{"compound": "Li3BeMnN4", "space_group": "I-4", "method": "PBE", "unit cell volume [Å³]": 172.3, "number of atoms in the cell": 18}
{"compound": "Bi3Nb12O36Re", "space_group": "No. 1", "method": "r2SCAN", "unit cell volume (Z = 1) [Å³]": 668.7, "volume per atom [Å³]": 12.86}